RhPt3 (space group Pmmm) / r2SCAN+rVV10 / formation enthalpy: -0.01 eV/atom
KNaMg2P2 (space group P4mm), point defect V_P^{0} (site 2 of 2), 24-site supercell / PBEsol+D3(BJ) (remark: doubtful) / net magnetic moment of the simulation cell (spin only): 0.000 μ_B / largest single-site spin moment (m_max): 0.000 μ_B